Within r2SCAN, a neutral titanium monovacancy in BaTi4O9 in Pmmn (Wyckoff 4e, x = 0.25, y = 0.54, z = 0.69, titanium-rich growth conditions) is found to have a defect formation enthalpy ΔHf of 12.15 eV.

A neutral oxygen monovacancy in VO3 in C2/m (4i site at (0.45, 0, 0.47), O-rich conditions) was studied in r2SCAN+rVV10, where its defect formation enthalpy ΔHf equals 1.87 eV.

Within SevenNet-l3i5 (machine-learned potential), neutral cadmium on the tin site in PbCdSn2Se4 in Pmmm (32-site supercell, all Δμ = 0 relative to the elemental phases) is found to have a defect formation enthalpy ΔHf of -0.10 eV.

Within LDA, the neutral oxygen interstitial in Zr2Co2Al in P4/mbm (30-site supercell, all Δμ = 0 relative to the elemental phases) (remark: doubtful: it includes the strain energy of another functional's geometry) is found to have a defect formation enthalpy ΔHf of -3.80 eV.

Within r2SCAN+rVV10, a neutral tellurium monovacancy in K4NdDy3Te8 in R-3m (Wyckoff position 18h (0.16, 0.84, 0.1), in the Te-rich limit) is found to have a defect formation enthalpy ΔHf of 4.33 eV.

A neutral gallium monovacancy in RuGa2Al6 in P31m (27-site supercell, all Δμ = 0 relative to the elemental phases) was studied in AM05 (remark: doubtful: it includes the strain energy of another functional's geometry), where its defect formation enthalpy ΔHf equals 1.48 eV.

Within mBEEF, a neutral selenium monovacancy (3-fold site) in Ti2Se3 in P2_1/m (supercell size: 30 atoms, chemical potential limit: Se-rich) (remark: doubtful: it includes the strain energy of another functional's geometry) is found to have a defect formation enthalpy ΔHf of 3.05 eV.

Within HSE06, a neutral Hf vacancy in HfTiSb in P4/nmm (24-atom cell, from the pure elements) (remark: doubtful: it includes the strain energy of another functional's geometry) is found to have a defect formation enthalpy ΔHf of 2.03 eV.

Within PBEsol, a neutral carbon monovacancy (site 3 of 4) in Zr6TiC7 in R-3m (42-site supercell, all Δμ = 0 relative to the elemental phases) is found to have a defect formation enthalpy ΔHf of 0.87 eV.

Within PBEsol, a neutral tin monovacancy in SnGe3 in Pmm2 (supercell size: 32 atoms, chemical potential limit: Sn-rich) is found to have a defect formation enthalpy ΔHf of 1.80 eV.

A neutral phosphorus monovacancy (site 1 of 4) in InAl3P4 in R3m (32-site supercell, all Δμ = 0 relative to the elemental phases) was studied in HSE06 (remark: doubtful: it includes the strain energy of another functional's geometry), where its defect formation enthalpy ΔHf equals 2.62 eV.

Within r2SCAN+SOC, a neutral Nb vacancy in LaNb2Al4 in I4/mmm (28-atom cell, from the pure elements) is found to have a defect formation enthalpy ΔHf of 2.40 eV.